Calculated properties

An oxygen vacancy in C$_{15}$H$_{12}$Br$_2$N$_2$O$_3$ (Cc) (4a site (0.46, 0.21, 0.63), in equilibrium with the host's decomposition products) was studied in r2SCAN+rVV10 with HSE06 band edges (remark: Its formation energy is below zero at every Fermi level, so either the crystal takes up this defect in bulk, or a competing phase that would limit it isn't listed), where its formation energy with Fermi level at valence band top (charge 0) equals -0.31 eV.
a film of Si$_2$N$_2$O(100) [Cmc2$_1$] on ZnSnF$_6$(01$\bar{1}$2) [R$\bar{3}$] was studied in r2SCAN+rVV10, where its shortest distance across equals 1.68 Å.
Within r2SCAN, C on O's site next to Ca on Zr's site in monoclinic ZrO2 (P21/c) (remark: the host may rearrange around C_O–Ca_Zr(+2); the host may rearrange around C_O–Ca_Zr(+1)) is found to have a transition level above valence band (+2/+1) of 2.38 eV.
a (1 0 0)-oriented LaMnFeSi$_2$ surface (I$\bar{4}$m2) (t$_{film}$ = 4.0 Å) was studied in r2SCAN, where its surface energy equals 1.50 J/m2.
VCoNi2 (I-4m2) was studied in r2SCAN, where its interband ε2 (3 eV) equals 22 and its interband ε2 (5 eV) equals 6.8.
A 2D sheet of ScInSnF$_6$ (P3) (2L) was studied in v2-sregTM (remark: doubtful), where its surface ionization energy equals 7.37 eV.
Within HSE06, nitrogen at the oxygen position in YZnAsO (P4/nmm) is found to have a transition level above valence band (0/-1) of 0.00 eV and a transition level below conduction band (0/-1) of 1.79 eV.
Iodine at the tellurium position in Ba$_2$Ge$_2$Te$_5$ (Pna2$_1$) (4a site at (0.08, 0.7, 0.55)) was studied in r2SCAN+rVV10 with HSE06 band edges, where its transition level above valence band (+1/0) equals 1.08 eV, its transition level below conduction band (+1/0) equals 0.26 eV, its transition level above valence band (0/-1) equals 1.15 eV and its transition level below conduction band (0/-1) equals 0.20 eV.